* a-Sn0.57Ga0.2In0.17Zn0.06Ox: r2SCAN+rVV10 (remark: a learned potential made the glass) density 6.441 g/cm³, Young's modulus 135.374 GPa, mean coordination of the cations 5.579, mean bond length 2.055 Å, formation energy -1.803 eV/atom